iron(III) bromide [R-3] was studied in rVV10, where its conventional cell volume (hexagonal axes) equals 649.3 Å³, its number of formula units Z equals 6 and its volume per atom equals 27.06 Å³.